First-principles data

P4ON6 (#58), hole-type charge carriers / r2SCAN + spin-orbit coupling / thermopower S with 1e+18 carriers/cm³ at 600 K 825 μV/K / thermopower S with 1e+19 carriers/cm³ at 600 K 627 μV/K / thermopower S with 1e+20 carriers/cm³ at 600 K 428 μV/K / thermopower S with 1e+21 carriers/cm³ at 600 K 232 μV/K
ScAs3O9 (Cc), holes / r2SCAN + spin-orbit coupling (remark: The holes are so heavy that they may hop rather than move in bands, which the calculation assumes) / thermopower S with 1e+18 carriers/cm³ at 600 K 768 μV/K / thermopower S with 1e+19 carriers/cm³ at 600 K 570 μV/K / thermopower S with 1e+20 carriers/cm³ at 600 K 371 μV/K / thermopower S with 1e+21 carriers/cm³ at 600 K 168 μV/K
antiperovskite K3AuO, hole-type charge carriers / HSE06 + spin-orbit coupling / thermopower S with 1e+18 carriers/cm³ at 600 K 856 μV/K / thermopower S with 1e+19 carriers/cm³ at 600 K 657 μV/K / thermopower S with 1e+20 carriers/cm³ at 600 K 459 μV/K / thermopower S with 1e+21 carriers/cm³ at 600 K 261 μV/K
ordered Mg0.5Hg0.5SiP2 (#82), hole-type charge carriers / r2SCAN + spin-orbit coupling / thermopower S with 1e+18 carriers/cm³ at 600 K 754 μV/K / thermopower S with 1e+19 carriers/cm³ at 600 K 556 μV/K / thermopower S with 1e+20 carriers/cm³ at 600 K 359 μV/K / thermopower S with 1e+21 carriers/cm³ at 600 K 170 μV/K
ordered Hg0.5Cd0.5Te (#8), conduction electrons / r2SCAN + spin-orbit coupling (remark: The undoped crystal's own electrons and holes change the coefficient by 10 μV/K or more up to 10¹⁸ per cm³ at 600 K and up to 10¹⁸ at 900 K, and the second set's often at heavier doping and lower temperature too. Those values hang on the gap, and on giving electrons and holes the same relaxation time. r2SCAN usually makes a gap too narrow. HSE06 gives these bands a gap of 0.45 eV) / thermopower S with 1e+18 carriers/cm³ at 600 K -125 μV/K / thermopower S with 1e+19 carriers/cm³ at 600 K -77 μV/K
olivine-type LiScSiO4, hole-type charge carriers / HSE06 + spin-orbit coupling / thermopower S with 1e+18 carriers/cm³ at 600 K 801 μV/K / thermopower S with 1e+19 carriers/cm³ at 600 K 602 μV/K / thermopower S with 1e+20 carriers/cm³ at 600 K 404 μV/K / thermopower S with 1e+21 carriers/cm³ at 600 K 202 μV/K
Ba4AsPO (#63), hole-type charge carriers / r2SCAN + spin-orbit coupling (remark: The undoped crystal's own electrons and holes change the coefficient by 10 μV/K or more up to 10¹⁸ per cm³ at 900 K, and the second set's often at heavier doping and lower temperature too. Those values hang on the gap, and on giving electrons and holes the same relaxation time. r2SCAN usually makes a gap too narrow. HSE06 gives these bands a gap of 1.19 eV) / thermopower S with 1e+18 carriers/cm³ at 600 K 614 μV/K / thermopower S with 1e+19 carriers/cm³ at 600 K 419 μV/K / thermopower S with 1e+20 carriers/cm³ at 600 K 248 μV/K / thermopower S with 1e+21 carriers/cm³ at 600 K 119 μV/K
ordered In0.5Ga0.5N (#122), conduction electrons / HSE06 + spin-orbit coupling / thermopower S with 1e+18 carriers/cm³ at 600 K -323 μV/K / thermopower S with 1e+19 carriers/cm³ at 600 K -146 μV/K / thermopower S with 1e+20 carriers/cm³ at 600 K -45 μV/K
pilsenite (Bi4Te3) (#166), conduction electrons / r2SCAN + spin-orbit coupling (remark: The undoped crystal's own electrons and holes change the coefficient by 10 μV/K or more up to 10¹⁹ per cm³ at 300 K, up to 10²⁰ at 600 K and up to 10²⁰ at 900 K, and the second set's often at heavier doping and lower temperature too. Those values hang on the overlap, and on giving electrons and holes the same relaxation time. r2SCAN can close a real gap) / thermopower S with 1e+18 carriers/cm³ at 600 K -75 μV/K / thermopower S with 1e+19 carriers/cm³ at 600 K -87 μV/K / thermopower S with 1e+20 carriers/cm³ at 600 K -135 μV/K / thermopower S with 1e+21 carriers/cm³ at 600 K -68 μV/K
Ag2CdSiO4 (#82), hole-type charge carriers / r2SCAN + spin-orbit coupling (remark: The undoped crystal's own electrons and holes change the coefficient by 10 μV/K or more up to 10¹⁸ per cm³ at 300 K, up to 10¹⁹ at 600 K and up to 10²⁰ at 900 K, and the second set's often at heavier doping and lower temperature too. Those values, of which some even have their sign reversed, hang on the gap, and on giving electrons and holes the same relaxation time. r2SCAN usually makes a gap too narrow. HSE06 gives these bands a gap of 1.24 eV) / thermopower S with 1e+18 carriers/cm³ at 600 K -142 μV/K / thermopower S with 1e+19 carriers/cm³ at 600 K 123 μV/K / thermopower S with 1e+20 carriers/cm³ at 600 K 233 μV/K / thermopower S with 1e+21 carriers/cm³ at 600 K 87 μV/K
SrB2O4 (Pbcn), holes / r2SCAN + spin-orbit coupling / thermopower S with 1e+18 carriers/cm³ at 600 K 784 μV/K / thermopower S with 1e+19 carriers/cm³ at 600 K 585 μV/K / thermopower S with 1e+20 carriers/cm³ at 600 K 387 μV/K / thermopower S with 1e+21 carriers/cm³ at 600 K 194 μV/K
TeSe2 (#4), hole-type charge carriers / HSE06 + spin-orbit coupling / thermopower S with 1e+18 carriers/cm³ at 600 K 577 μV/K / thermopower S with 1e+19 carriers/cm³ at 600 K 381 μV/K / thermopower S with 1e+20 carriers/cm³ at 600 K 201 μV/K / thermopower S with 1e+21 carriers/cm³ at 600 K 60 μV/K
LiSmGe (#189), conduction electrons / HSE / thermopower S with 1e+20 carriers/cm³ at 600 K -73 μV/K / thermopower S with 1e+21 carriers/cm³ at 600 K -19 μV/K
NaMgH3 (#62), hole-type charge carriers / HSE06 + spin-orbit coupling / thermopower S with 1e+18 carriers/cm³ at 600 K 640 μV/K / thermopower S with 1e+19 carriers/cm³ at 600 K 443 μV/K / thermopower S with 1e+20 carriers/cm³ at 600 K 256 μV/K / thermopower S with 1e+21 carriers/cm³ at 600 K 134 μV/K
Ba2Zn2ClF7 (#11), hole-type charge carriers / r2SCAN + spin-orbit coupling / thermopower S with 1e+18 carriers/cm³ at 600 K 812 μV/K / thermopower S with 1e+19 carriers/cm³ at 600 K 614 μV/K / thermopower S with 1e+20 carriers/cm³ at 600 K 415 μV/K / thermopower S with 1e+21 carriers/cm³ at 600 K 218 μV/K
luneburgite Mg3[BPO4(OH)3]2·6H2O, conduction electrons / HSE06 + spin-orbit coupling / thermopower S with 1e+18 carriers/cm³ at 600 K -499 μV/K / thermopower S with 1e+19 carriers/cm³ at 600 K -303 μV/K / thermopower S with 1e+20 carriers/cm³ at 600 K -128 μV/K
Cu2GaAlO4 (P-3m1), electrons / r2SCAN + spin-orbit coupling / thermopower S with 1e+18 carriers/cm³ at 600 K -516 μV/K / thermopower S with 1e+19 carriers/cm³ at 600 K -320 μV/K / thermopower S with 1e+20 carriers/cm³ at 600 K -141 μV/K
YMgInS4 (#74), conduction electrons / HSE06 + spin-orbit coupling / thermopower S with 1e+18 carriers/cm³ at 600 K -390 μV/K / thermopower S with 1e+19 carriers/cm³ at 600 K -202 μV/K / thermopower S with 1e+20 carriers/cm³ at 600 K -67 μV/K
Bi2MgO4 (C2/m), holes / HSE06 + spin-orbit coupling / thermopower S with 1e+18 carriers/cm³ at 600 K 720 μV/K / thermopower S with 1e+19 carriers/cm³ at 600 K 521 μV/K / thermopower S with 1e+20 carriers/cm³ at 600 K 325 μV/K / thermopower S with 1e+21 carriers/cm³ at 600 K 149 μV/K
KH4C2PO6 (#4), hole-type charge carriers / HSE06 + spin-orbit coupling (remark: The holes are so heavy that they may hop rather than move in bands, which the calculation assumes) / thermopower S with 1e+18 carriers/cm³ at 600 K 803 μV/K / thermopower S with 1e+19 carriers/cm³ at 600 K 605 μV/K / thermopower S with 1e+20 carriers/cm³ at 600 K 406 μV/K / thermopower S with 1e+21 carriers/cm³ at 600 K 206 μV/K
Ca2MgBiN (P4/mmm), electrons / HSE06 + spin-orbit coupling / thermopower S with 1e+18 carriers/cm³ at 600 K 11 μV/K / thermopower S with 1e+19 carriers/cm³ at 600 K -2 μV/K / thermopower S with 1e+20 carriers/cm³ at 600 K -57 μV/K
SnNb3S6 (#182), conduction electrons / r2SCAN + spin-orbit coupling (remark: The undoped crystal's own electrons and holes change the coefficient by 10 μV/K or more up to 10²¹ per cm³ at 300 K, up to 10²¹ at 600 K and up to 10²¹ at 900 K, and the second set's often at heavier doping and lower temperature too. Those values, of which some even have their sign reversed, hang on the overlap, and on giving electrons and holes the same relaxation time. r2SCAN can close a real gap. HSE06 gives these bands no gap) / thermopower S with 1e+18 carriers/cm³ at 600 K 28 μV/K / thermopower S with 1e+19 carriers/cm³ at 600 K 28 μV/K / thermopower S with 1e+20 carriers/cm³ at 600 K 29 μV/K / thermopower S with 1e+21 carriers/cm³ at 600 K 36 μV/K
CuCd2InS4 (I-42m), holes / HSE06 + spin-orbit coupling / thermopower S with 1e+18 carriers/cm³ at 600 K 707 μV/K / thermopower S with 1e+19 carriers/cm³ at 600 K 509 μV/K / thermopower S with 1e+20 carriers/cm³ at 600 K 313 μV/K / thermopower S with 1e+21 carriers/cm³ at 600 K 134 μV/K
BaSrMgP2 (#36), conduction electrons / HSE06 + spin-orbit coupling / thermopower S with 1e+18 carriers/cm³ at 600 K -489 μV/K / thermopower S with 1e+19 carriers/cm³ at 600 K -294 μV/K / thermopower S with 1e+20 carriers/cm³ at 600 K -124 μV/K / thermopower S with 1e+21 carriers/cm³ at 600 K -59 μV/K